Calculated properties

CsRb2PbBr5 (Immm); r2SCAN+rVV10; unit cell volume (18 atoms) 759.2 Å³
Sc5Sb4Te (I4/m, no. 87); PBEsol; unit cell volume (Z = 2) 488.7 Å³; volume per atom 24.43 Å³
FeAuBi3 (P21/m, no. 11); PET-OMat-S (machine-learned potential); unit cell volume (Z = 2) 257.0 Å³
PdAuIn2 (P-3m1, no. 164); HSE06; unit cell volume 85.88 Å³; number of formula units Z 1
GeWSe4 (P2/m, no. 10); vdW-DF; volume of the unit cell 156.1 Å³; number of atoms in the cell 6
SrAuIn (Pnma); PBEsol; conventional cell volume 306.0 Å³; number of atoms in the cell 12
ZnCdTe2 (P-4m2); PET-OMat-S (machine-learned potential); cell volume V (4 atoms) 131.3 Å³; volume per atom 32.82 Å³
TaIr2Ga (I4/mmm, no. 139); PBEsol; volume of the unit cell (8 atoms) 118.7 Å³; volume per atom 14.83 Å³
In3AlN2Sb2 (Cmm2, no. 35); PBEsol; cell volume (16 atoms) 354.3 Å³
W2SnSeS4Te (Cm); r2SCAN+rVV10; conventional cell volume (18 atoms) 397.2 Å³; volume per atom 22.07 Å³
PdCu3 (R-3m, no. 166); LDA; volume of the unit cell (hexagonal axes, Z = 3) 140.7 Å³
Y4BiIn3(AsO4)8 (I-42m, no. 121); B3LYP; cell volume (Z = 2) 1268 Å³
Ca2Ni3O8 (C2/m, no. 12); r2SCAN+U; unit cell volume 287.0 Å³; number of atoms in the cell 26; volume per atom 11.04 Å³
Ti5Ni4 (P63/mcm, no. 193); r2SCAN; unit cell volume (18 atoms) 250.7 Å³; volume per atom 13.93 Å³
IrSnSe (P21/c); PBEsol; unit cell volume (12 atoms) 240.2 Å³
La2SnS4 (Cc); r2SCAN+rVV10; unit-cell volume (28 atoms) 680.4 Å³